Task: estimate the PBE result for the BaN3Th2 (0001) surface (space group P-3m1, trigonal).
Answer: work function 2.50 eV

Q: What does PBE give for the GeS2Th3 (110) surface (space group I4/mmm, tetragonal)?
A: The work function is 2.86 eV.

Q: What does PBE give for the ordered Hf0.2Ti0.8N (001) surface (space group Immm, orthorhombic) (22.9 Å film)?
A: The work function is 3.04 eV.

Task: estimate the r²SCAN result for the (40-1) surface of Ba5Pd3H2 (space group C2/m).
Answer: work function 2.19 eV

Task: estimate the PBE result for a (001) film of RuCoSi2 (about 9 Å thick, with Ir for the outermost Ru).
Answer: work function 4.65 eV

Q: What does r²SCAN give for the B4ThW (010) surface (space group Cmmm, orthorhombic) (9.6 Å film)?
A: The work function is 3.11 eV.

Task: estimate the optB86b-vdW result for a two-dimensional structure of HfSTe (two layers, turned 180°, S over Te) (remark: doubtful).
Answer: work function 4.82 eV

Q: What does r²SCAN give for the (0001) surface of SrBeSi (space group P63/mmc)?
A: The work function is 1.92 eV.